DFT results

* U3Co4Ge7 [I4/mmm]: DFT-r2SCAN Drude plasma frequency 2.73 eV, RMS Fermi velocity 2.61 ×10⁵ m/s, bulk resistivity × electron mean free path 19.1 ×10⁻¹⁶ Ω m², min. plasma freq. 1.55 eV, ħω_p (max) 3.16 eV, electrical resistivity times electron mean free path (ρ·λ) for transport along the best axis 14.7 ×10⁻¹⁶ Ω m²
* Ag7Ge [Fm-3m], +1% biaxial strain in the (001) plane, other dimensions held: vdW-DF2 density of states within about 0.2 eV of the Fermi energy 0.284 states/eV per atom
* Fe1 Ga1 La2 O6 [R-3]: HSE06+BSE (remark: not the ground state; doubtful) E_B of the lowest-lying direct exciton 0.825 eV, excitation energy of the lowest-lying bright excitonic state 3.804 eV, refractive index at 589 nm including excitonic effects 2.165
* Cs3 O3 Se1 V1 [P21/m]: r2SCAN+rVV10 E_hull 0.0 meV atom⁻¹, cohesive energy (E_coh) 4.52 eV atom⁻¹, mass density 4.56 g/cm^3
* Al2 Ga1 La2 Pb1 [P-6m2]: PET-MAD-S 1.6 (machine-learned potential) single-crystal elastic constant C44 42.22 GPa, Poisson's ratio ν_H in the Hill approximation 0.279, polycrystalline longitudinal sound velocity 4.195 km s⁻¹, transverse elastic wave velocity in the polycrystal 2.322 km s⁻¹, Debye temperature from elastic constants 260.3 K
* AlGaN (Al fraction 0.5625)/InAlN (In fraction 0.0625) heterojunction, coherently strained to (0001)-oriented AlN: HSE06 with spin–orbit coupling (remark: this method failed a lab check: barrier for holes) barrier height for holes going from Al0.5625Ga0.4375N to In0.0625Al0.9375N 0.167 eV
* Fe2Rh3Al [Cmmm]: DFT-r2SCAN (remark: metallic, and in good metals electrons carry most of the heat) ratio of bulk to shear moduli (K/G) 2.15, speed of longitudinal sound waves 6.10 km s⁻¹, shear-wave speed c_s 3.27 km s⁻¹, mean sound speed 3.65 km s⁻¹, Debye temperature 459 K, minimum lattice thermal conductivity κ_min 1.3 W m-1 K-1
* As1 Ca2 P1 S6 [R3], +1% biaxial strain in (0001), no Poisson relaxation: r2SCAN+D3(BJ) (remark: without LO-TO splitting) maximum zone-center phonon frequency (no LO-TO splitting) 568 cm^-1
* cubic NaF (100)/orthorhombic K2S3 (010) interface: r2SCAN+rVV10 ideal work of separation 0.353 J/m^2, shortest distance across the interface 2.63 Å, interface dipole 0.644 eV
* HfTaPt10 [C2/m], -2% biaxial strain in the (001) plane: DFT-PBEsol (remark: without LO-TO splitting) maximum zone-center phonon frequency (no LO-TO splitting) 196 cm^-1
* I4 Na2 Sr1 [Cmmm]: r2SCAN+rVV10 V/N 38.3 A^3/atom
* Ba3AgTa2O9 [C2/m]: DFT-r2SCAN density of states effective mass for electrons 3.2 m_0, CB effective density of states at room temperature 1.4e+20 cm⁻³, energy offset of the next same-spin conduction band 2.76 eV, effective mass of holes 0.90 m_0, hole DOS mass m_dh 2.7 m_0, hole effective density of states (Nv) at room temperature 1.1e+20 cm⁻³
* In2 Sr1 Y1 [P4/mmm]: DFT-r2SCAN V_zz(Sr) 1.93 ×10²¹ V/m², asymmetry parameter of the electric field gradient at Sr 0.00, magnitude of e²qQ/h at the Sr site 14.2 MHz, highest ν_NQR(Sr) 2.37 MHz, V_zz(Y) -1.01 ×10²¹ V/m², asymmetry parameter of the electric field gradient at Y 0.00
* beta-Ga2O3 [C2/m], defect pair of an Al atom occupying a Ga lattice site and an In atom occupying a Ga lattice site (AlGa–InGa): DFT-HSE06 (remark: shallow levels aren't counted) only thermodynamically stable charge state 0 e
* F6 Ge1 Li1 Sb1 [P3], 121Sb Mössbauer spectroscopy: r2SCAN+rVV10 δ(Sb) relative to InSb -6.28 mm/s, nuclear quadrupole coupling constant of antimony 16.52 mm/s, V_zz(Sb) -37.7 ×10²¹ V/m², asymmetry parameter of the electric field gradient at Sb 0.00
* N1 P3 Ru2 [Pm]: DFT-HSE06 calculated bandgap energy 0.00 eV